hexagonal delafossite CuScO2, O self-interstitial by HSE06 -> ε(+1/0) − E_v 0.84 eV, E_c − ε(+1/0) 2.82 eV, ε(0/-1) − E_v 1.69 eV, E_c − ε(0/-1) 1.98 eV, ε(-1/-2) − E_v 2.27 eV, E_c − ε(-1/-2) 1.40 eV
wurtzite CdTe, Cr-for-Cd substitution by r2SCAN+rVV10 with HSE06 band edges -> ε(+1/0) − E_v 0.34 eV, E_c − ε(+1/0) 1.27 eV, ε(0/-1) − E_v 1.27 eV, E_c − ε(0/-1) 0.34 eV; vs experiment: CdTe (F-43m): defect level above the valence band 1.3 eV (for Cr, single acceptor (0/-))
IrPS in P2_13, cubic, N-for-S substitution by r2SCAN with HSE06 band edges -> ε(0/-1) − E_v 0.66 eV, E_c − ε(0/-1) 2.05 eV
BaZnSnS4 in Fdd2, orthorhombic, La-for-Ba substitution, Wyckoff position 8a (0, 0, 0.0) by DD-RSH-CAM -> ε(+1/-1) − E_v 3.16 eV, E_c − ε(+1/-1) 1.01 eV
ordered Cd0.8Zn0.2S in R3m, rhombohedral, S vacancy defect, Wyckoff position 3a (0, 0, 0.45) by DD-RSH-CAM (remark: further charges may be stable) -> ε(+2/0) − E_v 2.13 eV, E_c − ε(+2/0) 0.64 eV
4H-SiC in P63mc, B on C's site, site 2a at 0 0 0.19 by HSE06 (remark: further charges may be stable) -> ε(0/-1) − E_v 0.63 eV, E_c − ε(0/-1) 2.51 eV; vs experiment: SiC (4H, P63mc): defect level above the valence band 0.35 eV (for B, acceptor, shallow level), defect level above the valence band 300 meV (for B, acceptor, shallowest site)
MgO, O vacancy defect next to a N-for-O substitution by r2SCAN -> ε(+2/+1) − E_v 0.81 eV, ε(+1/0) − E_v 2.37 eV, ε(0/-1) − E_v 3.66 eV
CaP2O6 in Cc, monoclinic, S-for-O substitution, Wyckoff position 4a (0.32, 0.4, 0.37) by r2SCAN with HSE06 band edges (remark: further charges may be stable) -> ε(+2/+1) − E_v 1.27 eV, E_c − ε(+2/+1) 6.42 eV, ε(+1/0) − E_v 1.49 eV, E_c − ε(+1/0) 6.21 eV
hafnon (HfSiO4), O vacancy defect next to an Al-for-Si substitution by r2SCAN -> ε(+2/+1) − E_v -0.31 eV, ε(+1/0) − E_v 3.00 eV, ε(0/-1) − E_v 3.36 eV, ε(-1/-2) − E_v 5.97 eV, ε(-2/-3) − E_v 6.07 eV
ordered InAs0.75P0.25 in Pmm2, orthorhombic, O-for-As substitution, at (x, y, z) = (0, 0.25, 0.75), Wyckoff 2g by HSE06 -> ε(+1/0) − E_v 0.64 eV, E_c − ε(+1/0) 0.00 eV
SbO2F in Cc, O vacancy, site 4a at 0.07 0.08 0.75 by HSE06 (remark: further charges may be stable) -> ε(+2/0) − E_v 2.04 eV, E_c − ε(+2/0) 1.19 eV
BaAl4O7 in Pmn2_1, orthorhombic, Cl-for-O substitution, 4b position, fractional coordinates 0.13, 0.73, 0.83 by r2SCAN with HSE06 band edges -> ε(+1/-1) − E_v 5.72 eV, E_c − ε(+1/-1) 0.34 eV
Sr6Sc2Al4O15 in C2, monoclinic, H interstitial by HSE06 -> ε(+1/-1) − E_v 3.66 eV, E_c − ε(+1/-1) 2.11 eV
B4C in Cm, monoclinic, Cl-for-C substitution, Wyckoff position 2a (0.57, 0, 0.92) by DD-RSH-CAM -> ε(+3/+2) − E_v 0.84 eV, E_c − ε(+3/+2) 3.18 eV, ε(+2/+1) − E_v 1.32 eV, E_c − ε(+2/+1) 2.70 eV, ε(+1/0) − E_v 2.32 eV, E_c − ε(+1/0) 1.70 eV
Al6Ge5 in R-3c, rhombohedral, P-for-Ge substitution, 12c position, (x, y, z) = (0, 0, 0.14) by r2SCAN with HSE06 band edges -> ε(+1/0) − E_v 0.82 eV, E_c − ε(+1/0) 0.00 eV
glassy ZnSnO3, Ti-for-Sn substitution, site-to-site average by HSE06 (remark: this method failed its lab check; a learned potential made the glass) -> ε(+1/0) − E_v 0.56 eV, E_c − ε(+1/0) 1.95 eV
rutile SnO2 in P4_2/mnm, tetragonal, Sb-for-Sn substitution next to a F-for-O substitution by PBE0 (remark: at or just beyond a band edge in HSE06) -> ε(+2/0) − E_v 3.28 eV, E_c − ε(+2/0) 0.27 eV
ordered SrSe0.75S0.25 in P4/mmm, tetragonal, H interstitial by DD-RSH-CAM -> ε(+1/-1) − E_v 2.45 eV, E_c − ε(+1/-1) 1.35 eV
wolframite InTaO4 in P2/c, Cr on Ta's site by r2SCAN with HSE06 band edges (remark: further charges may be stable) -> ε(+1/0) − E_v 1.91 eV, E_c − ε(+1/0) 3.39 eV, ε(0/-1) − E_v 2.32 eV, E_c − ε(0/-1) 2.98 eV, ε(-1/-2) − E_v 3.19 eV, E_c − ε(-1/-2) 2.11 eV
SrCa(CO3)2 in Pmc21, interstitial O by HSE06 (remark: further charges may be stable) -> ε(+1/0) − E_v 0.51 eV, E_c − ε(+1/0) 6.27 eV, ε(0/-2) − E_v 2.68 eV, E_c − ε(0/-2) 4.10 eV
La4Zr3O12 in P1, triclinic, O vacancy defect, Wyckoff position 1a (0.66, 0.49, 0.18) by HSE06 -> ε(-1/-2) − E_v 5.33 eV, E_c − ε(-1/-2) 0.14 eV
MgAl2O4 in Cmcm, orthorhombic, Li-for-Mg substitution by r2SCAN with HSE06 band edges (remark: further charges may be stable) -> ε(0/-1) − E_v 1.62 eV, E_c − ε(0/-1) 5.50 eV
Sr(OH)2 in Pnma, orthorhombic, Cl-for-O substitution, 4c position, (x, y, z) = (0.37, 0.25, 0.87) by r2SCAN with HSE06 band edges -> ε(+1/-1) − E_v 4.22 eV, E_c − ε(+1/-1) 1.70 eV
ScInSe2 in R3m, N on Se's site, site 3a at 0 0 0.6 by r2SCAN+rVV10 with HSE06 band edges -> ε(0/-1) − E_v 0.00 eV, E_c − ε(0/-1) 0.39 eV